## triclinic Cs8Pb7SnO12 (cesium lead tin oxide) (space group P1, no. 1)
hybrid DFT (HSE06) results
conventional cell volume: 969.6 Å³
number of formula units Z: 1

## monoclinic AgHfNbO5 (silver hafnium niobium oxide) (space group C2/c, no. 15)
DFT (r2SCAN) results
volume of the conventional unit cell (32 atoms): 502.7 Å³
volume per atom: 15.71 Å³

## 2H-NbSe2 (space group P63/mmc)
BEEF-vdW results
cell volume (6 atoms): 144.6 Å³

## Hf3N (space group P6322)
DFT (LDA) results
volume of the conventional unit cell: 131.7 Å³
number of formula units Z: 2

## cubic Mg4SnSiO8 (space group F-43m, no. 216)
DFT-PBEsol results
unit cell volume: 583.3 Å³
number of formula units Z: 4

## ZnTlInSnP4 (space group I-4)
PBEsol+D3(BJ) results
unit cell volume: 375.0 Å³
number of formula units Z: 2

## orthorhombic W-Ni-Ru compound WNi4Ru (space group Cmmm, no. 65)
DFT (r2SCAN) results
volume of the unit cell: 141.8 Å³
number of atoms in the cell: 12
volume per atom: 11.82 Å³

## Ga2SiO5 (space group Cmcm)
HISS results
conventional cell volume (Z = 4): 314.4 Å³

## rhombohedral ScTiN2 (scandium titanium nitride) (space group R-3m, no. 166)
DFT-PBEsol results
unit cell volume (hexagonal axes, Z = 3): 121.0 Å³

## LiNbO3 (space group Amm2)
DFT-PBEsol results
unit cell volume (Z = 2): 122.7 Å³
volume per atom: 12.27 Å³

## hexagonal Ga3PAs2 (space group P6_3mc, no. 186)
PET-MAD-S 1.6 (machine-learned potential) results
unit-cell volume: 263.3 Å³
number of formula units Z: 2

## B2 FeRh (space group Pm-3m, no. 221)
DFT (r2SCAN) results
cell volume V (Z = 1): 26.80 Å³